{"formula": "(001) Sr₂Pt₅Cu₅ surface", "sg": "#47", "xc": "PET-MAD, on structures that it relaxed and DFT didn't", "remark": "on (001), C next to Cu and Pt, O to Cu and Sr", "dissociation barrier of adsorbed CO₂ (MLIP, on MLIP-relaxed structures) [eV]": 1.36, "E_TS for CO₂ dissociation (relaxed and evaluated with an ML potential) [eV]": -0.04, "co-adsorption energy of neighbouring CO₂ fragments from a machine-learning interatomic potential at its own optimised geometries [eV]": -1.06}